Zr$_{2}$N$_{2}$S [P-3m1], (10-11)-oriented surface | DFT (r2SCAN) | surface energy: 1.07 J/m2
SrMg$_{7}$Ag$_{5}$ [Imm2] | DFT (r2SCAN) | unscreened plasma energy of free electrons: 5.17 eV | least unscreened plasma energy over polarisations: 4.97 eV | lowest plasmon: 9.29 eV | plasmonic quality −ε1/ε2 at 633 nm: 2.8 | sunlight absorbed by an opaque piece: 16 % | daylight through a 10 nm film: 43 %
Mg$_{3}$Mn$_{2}$O$_{8}$ [Cmce] | r2SCAN+U | electron mass (along b): 1.3 m_e | electron mass (along c): 18 m_e | electron mass (along a): 18 m_e
rutile SnO$_{2}$ [P4$_{2}$/mnm], chlorine substitutional on oxygen (Cl$_{\mathrm{O}}$), in the growth that favours it most | r2SCAN with HSE06 band edges (remark: further charges may be stable) | formation energy with Fermi level in mid gap: 1.38 eV
Ag$_{2}$Au$_{2}$In [C2/m] | DFT (r2SCAN) | interband ε2 (0.5 eV): 125 | interband ε2 (0.75 eV): 49 | interband ε2 (1 eV): 27 | interband ε2 (1.25 eV): 13 | interband ε2 (1.5 eV): 9.2 | interband ε2 (2 eV): 10
Ba$_{2}$Fe$_{2}$OS$_{2}$F$_{2}$ [I4/mmm] | DFT (r2SCAN) (remark: without LO-TO splitting) | highest zone-center phonon: 402 cm-1
AgMgGaSe$_{3}$ [Cm], valence-band holes | r2SCAN + spin-orbit coupling (remark: The undoped crystal's own electrons and holes change the coefficient by 10 μV/K or more up to 10¹⁹ per cm³ at 900 K, and the second set's often at heavier doping and lower temperature too. Those values hang on the gap, and on giving electrons and holes the same relaxation time. r2SCAN usually makes a gap too narrow. HSE06 gives these bands a gap of 1.30 eV) | highest power factor over relaxation time (300 K): 13 ×10¹⁰ W/(m K² s) | highest power factor over relaxation time (600 K): 26 ×10¹⁰ W/(m K² s) | highest power factor over relaxation time (900 K): 35 ×10¹⁰ W/(m K² s)
BaPtZn2Si [I4mm] | vdW-DF3-opt2 | lowest optical phonon at the zone centre (negative if imaginary): 78.21 cm⁻¹